Calculated properties

crystal & space group & system & method & remark & result \\
\hline
In(101)/Ta2O5(110) stack & - & - & r²SCAN+rVV10 & this method failed a lab check: a work of adhesion's change between two substrates & work of separation 0.70 J/m²; work of adhesion (at most twice the metal's surface energy) 0.70 J/m²; contact angle 69 degrees \\
Mg2Cd2TeSe3 & C2 & Te vacancy, in the growth that favours it most & r²SCAN+rVV10 with HSE06 band edges & further charges may be stable & formation energy with Fermi level in mid gap 1.83 eV \\